aluminum fluoride (Im-3), hole carriers | r2SCAN+SOC (remark: The holes are so heavy that they may hop rather than move in bands, which the calculation assumes) | thermopower S with 1e+18 carriers/cm³ at 900 K: 903 μV K⁻¹ | thermopower S with 1e+19 carriers/cm³ at 900 K: 705 μV K⁻¹ | thermopower S with 1e+20 carriers/cm³ at 900 K: 506 μV K⁻¹ | thermopower S with 1e+21 carriers/cm³ at 900 K: 307 μV K⁻¹
ZnInGaTeS3 (P1), electrons | r2SCAN+SOC | thermopower S with 1e+18 carriers/cm³ at 900 K: -470 μV K⁻¹ | thermopower S with 1e+19 carriers/cm³ at 900 K: -279 μV K⁻¹ | thermopower S with 1e+20 carriers/cm³ at 900 K: -136 μV K⁻¹
Pb2Ti3O8 (C2/m), electrons | r2SCAN+SOC | thermopower S with 1e+18 carriers/cm³ at 900 K: -736 μV K⁻¹ | thermopower S with 1e+19 carriers/cm³ at 900 K: -538 μV K⁻¹ | thermopower S with 1e+20 carriers/cm³ at 900 K: -343 μV K⁻¹ | thermopower S with 1e+21 carriers/cm³ at 900 K: -165 μV K⁻¹
InCu2BS4 (I-4), hole carriers | HSE06+SOC | thermopower S with 1e+18 carriers/cm³ at 900 K: 820 μV K⁻¹ | thermopower S with 1e+19 carriers/cm³ at 900 K: 622 μV K⁻¹ | thermopower S with 1e+20 carriers/cm³ at 900 K: 424 μV K⁻¹ | thermopower S with 1e+21 carriers/cm³ at 900 K: 226 μV K⁻¹
ordered Hg0.5Zn0.5S (I-42d), hole carriers | r2SCAN+SOC (remark: The undoped crystal's own electrons and holes change the coefficient by 10 μV/K or more up to 10¹⁸ per cm³ at 900 K, and the second set's often at heavier doping and lower temperature too. Those values hang on the gap, and on giving electrons and holes the same relaxation time. r2SCAN usually makes a gap too narrow. HSE06 gives these bands a gap of 1.62 eV) | thermopower S with 1e+18 carriers/cm³ at 900 K: 674 μV K⁻¹ | thermopower S with 1e+19 carriers/cm³ at 900 K: 528 μV K⁻¹ | thermopower S with 1e+20 carriers/cm³ at 900 K: 333 μV K⁻¹ | thermopower S with 1e+21 carriers/cm³ at 900 K: 153 μV K⁻¹
monocalcium phosphate (P-1), conduction electrons | HSE06+SOC | thermopower S with 1e+18 carriers/cm³ at 900 K: -549 μV K⁻¹ | thermopower S with 1e+19 carriers/cm³ at 900 K: -352 μV K⁻¹ | thermopower S with 1e+20 carriers/cm³ at 900 K: -168 μV K⁻¹
selenium dioxide (P2_12_12_1), conduction electrons | r2SCAN+SOC | thermopower S with 1e+18 carriers/cm³ at 900 K: -804 μV K⁻¹ | thermopower S with 1e+19 carriers/cm³ at 900 K: -605 μV K⁻¹ | thermopower S with 1e+20 carriers/cm³ at 900 K: -407 μV K⁻¹ | thermopower S with 1e+21 carriers/cm³ at 900 K: -212 μV K⁻¹
Cd2GeP4 (Pnma), holes | HSE06+SOC | thermopower S with 1e+18 carriers/cm³ at 900 K: 640 μV K⁻¹ | thermopower S with 1e+19 carriers/cm³ at 900 K: 447 μV K⁻¹ | thermopower S with 1e+20 carriers/cm³ at 900 K: 255 μV K⁻¹ | thermopower S with 1e+21 carriers/cm³ at 900 K: 98 μV K⁻¹
ordered Ba0.5Sr0.5TiO3 (I4mm), conduction electrons | HSE06+SOC | thermopower S with 1e+18 carriers/cm³ at 900 K: -673 μV K⁻¹ | thermopower S with 1e+19 carriers/cm³ at 900 K: -475 μV K⁻¹ | thermopower S with 1e+20 carriers/cm³ at 900 K: -283 μV K⁻¹ | thermopower S with 1e+21 carriers/cm³ at 900 K: -131 μV K⁻¹
ordered Mg0.9375Zn0.0625O (P4/mmm), conduction electrons | HSE06+SOC | thermopower S with 1e+18 carriers/cm³ at 900 K: -505 μV K⁻¹ | thermopower S with 1e+19 carriers/cm³ at 900 K: -309 μV K⁻¹ | thermopower S with 1e+20 carriers/cm³ at 900 K: -133 μV K⁻¹
HgCd4Se5 (R3m), electrons | HSE06+SOC | thermopower S with 1e+18 carriers/cm³ at 900 K: -335 μV K⁻¹ | thermopower S with 1e+19 carriers/cm³ at 900 K: -159 μV K⁻¹
Bi2BaO4 (C2/m), conduction electrons | HSE06+SOC | thermopower S with 1e+18 carriers/cm³ at 900 K: -641 μV K⁻¹ | thermopower S with 1e+19 carriers/cm³ at 900 K: -443 μV K⁻¹ | thermopower S with 1e+20 carriers/cm³ at 900 K: -247 μV K⁻¹ | thermopower S with 1e+21 carriers/cm³ at 900 K: -70 μV K⁻¹
cadmium diarsenide (I4_122), hole carriers | r2SCAN+SOC (remark: The undoped crystal's own electrons and holes change the coefficient by 10 μV/K or more up to 10¹⁸ per cm³ at 600 K and up to 10¹⁹ at 900 K, and the second set's often at heavier doping and lower temperature too. Those values, of which some even have their sign reversed, hang on the gap, and on giving electrons and holes the same relaxation time. r2SCAN usually makes a gap too narrow. HSE06 gives these bands a gap of 0.93 eV) | thermopower S with 1e+18 carriers/cm³ at 900 K: -36 μV K⁻¹ | thermopower S with 1e+19 carriers/cm³ at 900 K: 444 μV K⁻¹ | thermopower S with 1e+20 carriers/cm³ at 900 K: 293 μV K⁻¹ | thermopower S with 1e+21 carriers/cm³ at 900 K: 116 μV K⁻¹
ordered Sn0.5Ge0.5O2 (Cmmm), conduction electrons | r2SCAN+SOC | thermopower S with 1e+18 carriers/cm³ at 900 K: -448 μV K⁻¹ | thermopower S with 1e+19 carriers/cm³ at 900 K: -255 μV K⁻¹ | thermopower S with 1e+20 carriers/cm³ at 900 K: -96 μV K⁻¹
SnTl2O3 (Pnma), conduction electrons | HSE06+SOC | thermopower S with 1e+18 carriers/cm³ at 900 K: -660 μV K⁻¹ | thermopower S with 1e+19 carriers/cm³ at 900 K: -463 μV K⁻¹ | thermopower S with 1e+20 carriers/cm³ at 900 K: -276 μV K⁻¹ | thermopower S with 1e+21 carriers/cm³ at 900 K: -106 μV K⁻¹
BiZnInS4 (Imma), holes | r2SCAN+SOC (remark: The undoped crystal's own electrons and holes change the coefficient by 10 μV/K or more up to 10¹⁹ per cm³ at 900 K, and the second set's often at heavier doping and lower temperature too. Those values hang on the gap, and on giving electrons and holes the same relaxation time. r2SCAN usually makes a gap too narrow. HSE06 gives these bands a gap of 1.20 eV) | thermopower S with 1e+18 carriers/cm³ at 900 K: 39 μV K⁻¹ | thermopower S with 1e+19 carriers/cm³ at 900 K: 540 μV K⁻¹ | thermopower S with 1e+20 carriers/cm³ at 900 K: 369 μV K⁻¹ | thermopower S with 1e+21 carriers/cm³ at 900 K: 173 μV K⁻¹
Al7YN8 (Cm), hole carriers | HSE06+SOC (remark: The holes are so heavy that they may hop rather than move in bands, which the calculation assumes) | thermopower S with 1e+18 carriers/cm³ at 900 K: 826 μV K⁻¹ | thermopower S with 1e+19 carriers/cm³ at 900 K: 628 μV K⁻¹ | thermopower S with 1e+20 carriers/cm³ at 900 K: 430 μV K⁻¹ | thermopower S with 1e+21 carriers/cm³ at 900 K: 233 μV K⁻¹
sodium calcium sulfate (C2/c), conduction electrons | r2SCAN+SOC | thermopower S with 1e+18 carriers/cm³ at 900 K: -557 μV K⁻¹ | thermopower S with 1e+19 carriers/cm³ at 900 K: -360 μV K⁻¹ | thermopower S with 1e+20 carriers/cm³ at 900 K: -174 μV K⁻¹
Ba2SrAs2O8 (R-3m), conduction electrons | r2SCAN+SOC | thermopower S with 1e+18 carriers/cm³ at 900 K: -530 μV K⁻¹ | thermopower S with 1e+19 carriers/cm³ at 900 K: -334 μV K⁻¹ | thermopower S with 1e+20 carriers/cm³ at 900 K: -152 μV K⁻¹
Fe(C4H4N8)(SCN)2·2H2O (P-1), hole carriers | r2SCAN+SOC (remark: The undoped crystal's own electrons and holes change the coefficient by 10 μV/K or more up to 10¹⁹ per cm³ at 600 K and up to 10²⁰ at 900 K, and the second set's often at heavier doping and lower temperature too. Those values hang on the gap, and on giving electrons and holes the same relaxation time. r2SCAN usually makes a gap too narrow; The holes are so heavy that they may hop rather than move in bands, which the calculation assumes) | thermopower S with 1e+19 carriers/cm³ at 900 K: 47 μV K⁻¹ | thermopower S with 1e+20 carriers/cm³ at 900 K: 291 μV K⁻¹ | thermopower S with 1e+21 carriers/cm³ at 900 K: 189 μV K⁻¹
Bi2Sr3BaO (I4mm), conduction electrons | HSE06+SOC | thermopower S with 1e+18 carriers/cm³ at 900 K: -346 μV K⁻¹ | thermopower S with 1e+19 carriers/cm³ at 900 K: -283 μV K⁻¹ | thermopower S with 1e+20 carriers/cm³ at 900 K: -126 μV K⁻¹
AlLa2N3 (C2/c), conduction electrons | HSE06+SOC | thermopower S with 1e+18 carriers/cm³ at 900 K: -684 μV K⁻¹ | thermopower S with 1e+19 carriers/cm³ at 900 K: -486 μV K⁻¹ | thermopower S with 1e+20 carriers/cm³ at 900 K: -291 μV K⁻¹ | thermopower S with 1e+21 carriers/cm³ at 900 K: -120 μV K⁻¹
LiNH11B3 (Cc), hole carriers | r2SCAN+SOC (remark: The holes are so heavy that they may hop rather than move in bands, which the calculation assumes) | thermopower S with 1e+18 carriers/cm³ at 900 K: 830 μV K⁻¹ | thermopower S with 1e+19 carriers/cm³ at 900 K: 632 μV K⁻¹ | thermopower S with 1e+20 carriers/cm³ at 900 K: 434 μV K⁻¹ | thermopower S with 1e+21 carriers/cm³ at 900 K: 235 μV K⁻¹
rhombohedral GST124, hole carriers | r2SCAN+SOC (remark: The undoped crystal's own electrons and holes change the coefficient by 10 μV/K or more up to 10¹⁸ per cm³ at 300 K, up to 10¹⁹ at 600 K and up to 10²⁰ at 900 K, and the second set's often at heavier doping and lower temperature too. Those values hang on the gap, and on giving electrons and holes the same relaxation time. r2SCAN usually makes a gap too narrow. HSE06 gives these bands a gap of 0.21 eV) | thermopower S with 1e+18 carriers/cm³ at 900 K: 51 μV K⁻¹ | thermopower S with 1e+19 carriers/cm³ at 900 K: 100 μV K⁻¹ | thermopower S with 1e+20 carriers/cm³ at 900 K: 209 μV K⁻¹ | thermopower S with 1e+21 carriers/cm³ at 900 K: 93 μV K⁻¹
Ga4SnO7 (Pmn21), holes | r2SCAN+SOC | thermopower S with 1e+18 carriers/cm³ at 900 K: 790 μV K⁻¹ | thermopower S with 1e+19 carriers/cm³ at 900 K: 592 μV K⁻¹ | thermopower S with 1e+20 carriers/cm³ at 900 K: 394 μV K⁻¹ | thermopower S with 1e+21 carriers/cm³ at 900 K: 196 μV K⁻¹
Al5P3S3 (Pmm2), conduction electrons | HSE06+SOC | thermopower S with 1e+18 carriers/cm³ at 900 K: -619 μV K⁻¹ | thermopower S with 1e+19 carriers/cm³ at 900 K: -421 μV K⁻¹ | thermopower S with 1e+20 carriers/cm³ at 900 K: -233 μV K⁻¹ | thermopower S with 1e+21 carriers/cm³ at 900 K: -82 μV K⁻¹
Ta2BaN4 (Cc), hole carriers | HSE06+SOC | thermopower S with 1e+18 carriers/cm³ at 900 K: 780 μV K⁻¹ | thermopower S with 1e+19 carriers/cm³ at 900 K: 582 μV K⁻¹ | thermopower S with 1e+20 carriers/cm³ at 900 K: 384 μV K⁻¹ | thermopower S with 1e+21 carriers/cm³ at 900 K: 189 μV K⁻¹
calcium peroxide (Immm), conduction electrons | HSE06+SOC | thermopower S with 1e+18 carriers/cm³ at 900 K: -711 μV K⁻¹ | thermopower S with 1e+19 carriers/cm³ at 900 K: -513 μV K⁻¹ | thermopower S with 1e+20 carriers/cm³ at 900 K: -318 μV K⁻¹ | thermopower S with 1e+21 carriers/cm³ at 900 K: -140 μV K⁻¹
CaB2C2 (I4/mcm), hole carriers | HSE06+SOC | thermopower S with 1e+18 carriers/cm³ at 900 K: 563 μV K⁻¹ | thermopower S with 1e+19 carriers/cm³ at 900 K: 530 μV K⁻¹ | thermopower S with 1e+20 carriers/cm³ at 900 K: 337 μV K⁻¹ | thermopower S with 1e+21 carriers/cm³ at 900 K: 164 μV K⁻¹
aluminum nitride (F-43m), hole carriers | HSE06+SOC | thermopower S with 1e+18 carriers/cm³ at 900 K: 859 μV K⁻¹ | thermopower S with 1e+19 carriers/cm³ at 900 K: 661 μV K⁻¹ | thermopower S with 1e+20 carriers/cm³ at 900 K: 463 μV K⁻¹ | thermopower S with 1e+21 carriers/cm³ at 900 K: 267 μV K⁻¹
ZnSnAsP (Cc), electrons | r2SCAN+SOC (remark: The undoped crystal's own electrons and holes change the coefficient by 10 μV/K or more up to 10¹⁸ per cm³ at 900 K, and the second set's often at heavier doping and lower temperature too. Those values hang on the gap, and on giving electrons and holes the same relaxation time. r2SCAN usually makes a gap too narrow. HSE06 gives these bands a gap of 1.14 eV) | thermopower S with 1e+18 carriers/cm³ at 900 K: -369 μV K⁻¹ | thermopower S with 1e+19 carriers/cm³ at 900 K: -237 μV K⁻¹ | thermopower S with 1e+20 carriers/cm³ at 900 K: -187 μV K⁻¹
In6PtSi2O9 (Fm-3m), conduction electrons | r2SCAN+SOC | thermopower S with 1e+18 carriers/cm³ at 900 K: -618 μV K⁻¹ | thermopower S with 1e+19 carriers/cm³ at 900 K: -421 μV K⁻¹ | thermopower S with 1e+20 carriers/cm³ at 900 K: -230 μV K⁻¹ | thermopower S with 1e+21 carriers/cm³ at 900 K: -78 μV K⁻¹